AgLaGeTe3 (space group P2_1/m, No. 11) by r²SCAN+rVV10 → volume of the conventional unit cell (12 atoms) 351.6 Å³, volume per atom 29.30 Å³
GaInPSb (space group Pmm2, No. 25) by PBEsol+D3(BJ) → volume of the conventional unit cell 104.0 Å³, number of formula units Z 1
Ga4NPAs2 (space group I-4, No. 82) by PBE+D4 → volume of the conventional unit cell 301.0 Å³, number of formula units Z 2
SrPtF6 (space group R-3m) by DFT-r2SCAN → volume of the conventional unit cell (hexagonal axes, 24 atoms) 319.0 Å³